r2SCAN meta-GGA gives tetragonal AlGa₂Hf [I4̄m2, No. 119] a field gradient Vzz (Hf) of -6.16 ×10²¹ V/m², a field gradient's asymmetry (Hf) of 0.00, a quadrupole coupling size (Hf) of 502 MHz, a highest NQR line (Hf) of 108 MHz, a field gradient Vzz (Al) of -1.34 ×10²¹ V/m² and a field gradient's asymmetry (Al) of 0.00.
r2SCAN meta-GGA predicts that orthorhombic Al₃Zr₂ [Fdd2, No. 43] has a field gradient Vzz (Zr) of -2.64 ×10²¹ V/m², a field gradient's asymmetry (Zr) of 0.49, a quadrupole coupling size (Zr) of 11.2 MHz and a highest NQR line (Zr) of 3.22 MHz.
r2SCAN meta-GGA gives monoclinic Mn₉Ti₂Zr [C2/m, No. 12] a field gradient Vzz (Zr) of -2.17 ×10²¹ V/m², a field gradient's asymmetry (Zr) of 0.20, a quadrupole coupling size (Zr) of 9.22 MHz, a highest NQR line (Zr) of 2.74 MHz, a field gradient Vzz (Ti) of -1.23 ×10²¹ V/m² and a field gradient's asymmetry (Ti) of 0.31.
r2SCAN+rVV10 gives monoclinic HgTlO [C2/m, No. 12] a field gradient Vzz (Tl) of -25.7 ×10²¹ V/m², a field gradient's asymmetry (Tl) of 0.53, a field gradient Vzz (O) of 8.60 ×10²¹ V/m², a field gradient's asymmetry (O) of 0.03, a quadrupole coupling size (O) of 5.32 MHz and a highest NQR line (O) of 1.60 MHz.
r2SCAN meta-GGA predicts that trigonal AuAsTeO₆ [P3̄1c, No. 163] has a field gradient Vzz (O) of -12.7 ×10²¹ V/m², a field gradient's asymmetry (O) of 0.72, a quadrupole coupling size (O) of 7.89 MHz and a highest NQR line (O) of 2.19 MHz.
r2SCAN meta-GGA predicts that orthorhombic Pt₃MgCa₃ [Cmcm, No. 63] has a field gradient Vzz (Mg) of 3.27 ×10²¹ V/m², a field gradient's asymmetry (Mg) of 0.68, a quadrupole coupling size (Mg) of 15.7 MHz and a highest NQR line (Mg) of 4.39 MHz.
r2SCAN meta-GGA gives hexagonal In₄Ag₆Ba [P6̄, No. 174] a field gradient Vzz (Ba) of -1.01 ×10²¹ V/m², a field gradient's asymmetry (Ba) of 0.00, a quadrupole coupling size (Ba) of 5.74 MHz and a highest NQR line (Ba) of 2.87 MHz.
r2SCAN meta-GGA predicts that Ca3Rh4Ga2 [C2/m] has a field gradient Vzz (Ga) of 13.1 ×10²¹ V/m², a field gradient's asymmetry (Ga) of 0.41, a quadrupole coupling size (Ga) of 54.3 MHz and a highest NQR line (Ga) of 27.9 MHz.
r2SCAN meta-GGA predicts that hexagonal Al₃CoTi₃Si₂ [P6̄2m, No. 189] has a field gradient Vzz (Ti) of 1.18 ×10²¹ V/m², a field gradient's asymmetry (Ti) of 0.75, a quadrupole coupling size (Ti) of 7.06 MHz, a highest NQR line (Ti) of 1.42 MHz, a field gradient Vzz (Co) of -1.29 ×10²¹ V/m² and a field gradient's asymmetry (Co) of 0.00.
r2SCAN meta-GGA gives triclinic CuAgNa₂F₈ [P1̄, No. 2] a field gradient Vzz (Cu) of -25.9 ×10²¹ V/m², a field gradient's asymmetry (Cu) of 0.02, a quadrupole coupling size (Cu) of 138 MHz and a highest NQR line (Cu) of 68.8 MHz.
r2SCAN+U gives orthorhombic MnZnO₃ [Pnma, No. 62] a field gradient Vzz (Zn) of -4.32 ×10²¹ V/m², a field gradient's asymmetry (Zn) of 0.13, a quadrupole coupling size (Zn) of 12.7 MHz, a highest NQR line (Zn) of 3.81 MHz, a field gradient Vzz (Mn) of 2.53 ×10²¹ V/m² and a field gradient's asymmetry (Mn) of 0.38.
r2SCAN meta-GGA predicts that rhombohedral ReEu₆O₁₂ [R3̄, No. 148] has a field gradient Vzz (Re) of 10.7 ×10²¹ V/m², a field gradient's asymmetry (Re) of 0.00, a quadrupole coupling size (Re) of 504 MHz and a highest NQR line (Re) of 151 MHz.
r2SCAN meta-GGA predicts that monoclinic ZrSiSb₂ [Pm, No. 6] has a field gradient Vzz (Zr) of 2.65 ×10²¹ V/m², a field gradient's asymmetry (Zr) of 0.18, a quadrupole coupling size (Zr) of 11.3 MHz, a highest NQR line (Zr) of 3.36 MHz, a field gradient Vzz (Si) of 3.03 ×10²¹ V/m² and a field gradient's asymmetry (Si) of 0.96.
r2SCAN meta-GGA predicts that Mg5Au6Ge [Cmmm] has a field gradient Vzz (Ge) of 2.05 ×10²¹ V/m², a field gradient's asymmetry (Ge) of 0.16, a quadrupole coupling size (Ge) of 9.71 MHz and a highest NQR line (Ge) of 1.62 MHz.
r2SCAN+rVV10 predicts that monoclinic HfPoSe₄ [P2/m, No. 10] has a field gradient Vzz (Hf) of -3.88 ×10²¹ V/m², a field gradient's asymmetry (Hf) of 0.04, a quadrupole coupling size (Hf) of 316 MHz, a highest NQR line (Hf) of 67.8 MHz, a field gradient Vzz (Po) of 17.6 ×10²¹ V/m² and a field gradient's asymmetry (Po) of 0.14.
r2SCAN meta-GGA predicts that orthorhombic Rh₂MgSc₂ [Immm, No. 71] has a field gradient Vzz (Sc) of -1.97 ×10²¹ V/m², a field gradient's asymmetry (Sc) of 0.41, a quadrupole coupling size (Sc) of 10.5 MHz, a highest NQR line (Sc) of 2.20 MHz, a field gradient Vzz (Mg) of 2.93 ×10²¹ V/m² and a field gradient's asymmetry (Mg) of 0.52.
r2SCAN+rVV10 predicts that rhombohedral NpCe₃Rb₃S₈ [R3̄m, No. 166] has a field gradient Vzz (Rb) of -5.13 ×10²¹ V/m², a field gradient's asymmetry (Rb) of 0.31, a quadrupole coupling size (Rb) of 16.6 MHz and a highest NQR line (Rb) of 8.41 MHz.
r2SCAN+rVV10 predicts that RbLa2AgS4 [Cmcm] has a field gradient Vzz (La) of 3.49 ×10²¹ V/m², a field gradient's asymmetry (La) of 0.10, a quadrupole coupling size (La) of 17.4 MHz and a highest NQR line (La) of 3.72 MHz.
r2SCAN meta-GGA predicts that monoclinic Pt₃LaBa₄O₁₂ [C2/m, No. 12] has a field gradient Vzz (La) of -6.90 ×10²¹ V/m², a field gradient's asymmetry (La) of 0.08, a quadrupole coupling size (La) of 34.4 MHz and a highest NQR line (La) of 7.36 MHz.
r2SCAN+rVV10 predicts that monoclinic TiSmCsS₄ [P2₁/m, No. 11] has a field gradient Vzz (Cs) of 5.69 ×10²¹ V/m², a field gradient's asymmetry (Cs) of 0.78, a quadrupole coupling size (Cs) of 0.472 MHz, a highest NQR line (Cs) of 0.095 MHz, a field gradient Vzz (Ti) of -3.15 ×10²¹ V/m² and a field gradient's asymmetry (Ti) of 0.58.
r2SCAN+rVV10 predicts that monoclinic CrAgSrTe₃ [P2₁/m, No. 11] has a field gradient Vzz (Ag) of 1.17 ×10²¹ V/m², a field gradient's asymmetry (Ag) of 0.35, a field gradient Vzz (Sr) of 2.39 ×10²¹ V/m², a field gradient's asymmetry (Sr) of 0.37, a quadrupole coupling size (Sr) of 17.6 MHz and a highest NQR line (Sr) of 2.90 MHz.
r2SCAN meta-GGA predicts that cubic Co₂MnMg₃ [Fd3̄m, No. 227] has a field gradient Vzz (Mg) of -1.45 ×10²¹ V/m², a field gradient's asymmetry (Mg) of 0.95, a quadrupole coupling size (Mg) of 7.00 MHz, a highest NQR line (Mg) of 1.87 MHz, a field gradient Vzz (Mn) of -3.69 ×10²¹ V/m² and a field gradient's asymmetry (Mn) of 0.03.
r2SCAN+rVV10 gives C7H4CoO2S [C2/c] a field gradient Vzz (Co) of -7.94 ×10²¹ V/m², a field gradient's asymmetry (Co) of 0.46, a quadrupole coupling size (Co) of 80.7 MHz, a highest NQR line (Co) of 16.9 MHz, a field gradient Vzz (S) of 17.5 ×10²¹ V/m² and a field gradient's asymmetry (S) of 0.33.
r2SCAN meta-GGA predicts that tetragonal Bi₂InMg₉ [P4/mmm, No. 123] has a field gradient Vzz (In) of -2.78 ×10²¹ V/m², a field gradient's asymmetry (In) of 0.00, a quadrupole coupling size (In) of 51.8 MHz, a highest NQR line (In) of 8.64 MHz, a field gradient Vzz (Bi) of 2.00 ×10²¹ V/m² and a field gradient's asymmetry (Bi) of 0.00.